DFT results

According to r²SCAN, CaY2HfAs4 (P2/m) has an interband ε2 (3 eV) of 9.4 and an interband ε2 (5 eV) of 8.6.
At the HLE17 level, WTiSn2Se8 (C2/m) (+0.5% equibiaxial strain in (001)) shows a calculated band gap of 0.00 eV.
At the PBEsol level, HgMg2ZnSeTe3 (Amm2) shows a longitudinal speed of sound in a polycrystal of 3.391 km/s, a transverse speed of sound in a polycrystal of 1.662 km/s and an elastic Debye temperature of 177.9 K.
According to r2SCAN+rVV10, SrRhSb2 (Cmcm) has a mean Bader charge (Sr) of 1.42 e, a mean Bader charge (Rh) of -0.84 e and a mean Bader charge (Sb) of -0.29 e.
At the PBEsol level, Zn5S2Te3 (I-4m2) shows a formation energy of -0.52 eV per atom.
According to r2SCAN shifted to the HSE06 gap, BP (R-3m) has a calculated onset above band gap of 2.03 eV, an onset of direct absorption at 10 per μm of 4.06 eV, a direct absorption at 589 nm of 0.00 per μm and an efficiency of an ideal solar cell 0.5 μm thick by direct absorption of 0.5 %.
According to r²SCAN, Mn2PdPt (I4/mmm) has a bulk modulus of 162 GPa.
At the r2SCAN with HSE06 band edges level, Nb_Zr in Pb2ZrTiO6 (R3m) shows a zero phonon line (hole capture at charge 0) of 3.26 eV, a relaxation energy (hole capture at charge 0) of 0.67 eV, a mean phonon energy (hole capture at charge 0) of 63 meV, an emission peak if radiative (hole capture at charge 0) of 2.59 eV and an emission width at 300 K (hole capture at charge 0) of 0.53 eV.
At the HSE06 with spin–orbit coupling level, conduction electrons in double perovskite Sr2InTaO6 shows a highest power factor over relaxation time (300 K) of 7.7 ×10¹⁰ W/(m K² s), a highest power factor over relaxation time (600 K) of 18 ×10¹⁰ W/(m K² s) and a highest power factor over relaxation time (900 K) of 22 ×10¹⁰ W/(m K² s).
At the r²SCAN level, inverse Heusler Fe2NiSi shows a reflectance (450 nm) of 50 %, a reflectance (550 nm) of 51 %, a reflectance (633 nm) of 54 % and a reflectance (650 nm) of 54 %.
According to r2SCAN+rVV10, Mo2TeSe3 (P-6m2) (at 600 K) has a median free path (heat carriers) of 53 nm, a median speed (heat carriers) of 2.7 km/s and a median lifetime (heat carriers) of 14 ps.
At the HSE06 level, CrTiAsO6 (P-31c) shows a sizes of the largest moments within atomic spheres (Cr) of 2.52 μB.
According to HSE06, Na2CaEuF8 (I-4m2) has a calculated least direct gap of 0.73 eV.
According to r2SCAN+U, Li2CrVO4 (P4122) (remark: not an altermagnet) has a spin polarisation of a current along its best direction of 0.00 %, a largest altermagnetic splitting of 0.00 eV and a mean altermagnetic splitting of 0.000 eV.
At the PET-OMAD-S (machine-learned potential) level, B4Al2PSb5 (P3m1) shows a shear modulus (Hill average) of 48.26 GPa, a Young's modulus (Hill average) of 121.1 GPa, an elastic constant C11 of 142.0 GPa, an elastic constant C12 of 52.74 GPa, an elastic constant C13 of 37.63 GPa and an elastic constant C33 of 203.5 GPa.
At the r²SCAN level, Rb3Ta(O2)4 (I-42m) (remark: signs depend on the cell's orientation) shows a second-harmonic coefficient (d14) of -0.64 pm/V.